Hf₃Te₄ in P6₃/m was studied in HSE06, where its calculated band gap Eg equals 0.00 eV. Within r²SCAN+rVV10, the (100) surface of tetragonal TlS in I4/mcm (ending in S over 2 Tl, from the bulk band edges) is found to have a valence band maximum below the vacuum level of 5.56 eV. Within r²SCAN with HSE06 band edges, a vanadium dopant on a Ta site in S₃TaTl in Pnma (remark: further charges may be stable) is found to have an unpaired electron count at charge +2 of 0.00, an unpaired electron count at charge 0 of 0.00 and an unpaired electron count at charge -1 of 1. ordered CaZr₀.₅Ti₀.₅O₃ in P2₁/c was studied in r²SCAN, where its energy above hull (E_hull) equals 13 meV atom⁻¹, its cohesive energy Ec equals 6.67 eV per atom and its D_calc equals 4.36 g/cc. LaN₂TaTe in P4mm was studied in PBEsol, where its calculated band gap Eg equals 0.00 eV. Al₄Fe₃Mn in I4/mmm was studied in r²SCAN, where its atomic volume equals 12.8 Å3/atom. Na₂SbTl in Fm3̄m was studied in r²SCAN+rVV10, where its modulus of elasticity in shear equals 22.8 GPa, its Young modulus equals 54.3 GPa, its ν equals 0.19, its D_calc equals 5.89 g/cc, its bulk modulus (K) equals 29.3 GPa and its universal anisotropy factor AU equals 0.16. BaO₇SrTa₂ in Immm (evaluated at temperature T = 300 K) was studied in r²SCAN, where its lattice thermal conductivity κL equals 4.3 W/(m K), its monoisotopic lattice thermal conductivity equals 4.3 W/(m K), its κph with boundary scattering for 100 nm grains equals 3.4 W/(m K), its lattice thermal diffusivity equals 1.9 mm²/s, its CV equals 2.29 MJ/(m³ K) and its anharmonic phonon linewidth as a percentage of phonon frequency (weighted by heat capacity) equals 2.6. Within r²SCAN, Au₄IrZn₅ (101) in P4/mmm (terminated by AuZn over AuZn and IrZn) is found to have a surface energy σ of 1.32 J m-2. Mg₄PtSi₂ in R3̄m was studied in r²SCAN, where its plasma frequency ωp equals 4.56 eV, its root mean square (RMS) electron velocity on the Fermi surface equals 6.59 ×10⁵ m/s, its electrical resistivity times electron MFP equals 16.2 ×10⁻¹⁶ Ω m², its plasma frequency along the direction where it is lowest equals 3.99 eV, its maximum plasma energy ħω_p equals 4.81 eV and its electrical resistivity times electron mean free path (ρ·λ) for transport along the best axis equals 14.9 ×10⁻¹⁶ Ω m². LiLuF4 in I41/a was studied in HSE06, where its calculated lowest direct band-gap energy E_dir equals 10.09 eV and its 50th-percentile optical transition energy equals 15.57 eV. When it is measured, the band gap is 11.0 eV (scheelite). ZrIr in Pm-3m was studied in r²SCAN+rVV10, where its atomisation energy per atom equals 7.62 eV per atom. LaAlO3 in I4/mcm was studied in HSE06, where its calculated widest gap in the density of states around EF equals 4.971 eV and its calculated occupied-unoccupied gap equals 4.971 eV. Measurements on LaAlO3 (perovskite) find a band gap of 5.6 eV (d-state bandgap). CaGaPtY in Amm2 was studied in r²SCAN, where its hyperbolic bandwidth equals 0.00 eV and its interband ε2 averaged over 800–2500 nm equals 42. Within sX-LDA, MnSb₄Se₇ in C2/m (magnetic ordering: UUD) is found to have a maximum site-projected spin moment of 4.683 Bohr magnetons. Within r²SCAN+rVV10, Ag₂Br₈Pb₃ in C2/m is found to have an electron DOS effective mass of 0.82 m₀, an effective conduction band density of states (300 K) of 1.9e+19 cm⁻³, a gap to the next-higher conduction band of 0.66 eV, an effective hole mass of 1.7 m₀, a density of states effective mass of holes of 2.5 m₀ and a Nv at room temperature of 9.8e+19 cm⁻³.